Computed values

Bi$_{2}$SeS$_{2}$ (#62); the study of doping limits (r²SCAN, against HSE06's band edges); upper limit of the Fermi level under n-type doping, measured down from the CBM 0.07 eV
TaNbO4 (C2/m); the study of doping limits (r²SCAN, against HSE06's band edges); upper limit of the Fermi level under n-type doping, measured down from the CBM 0.06 eV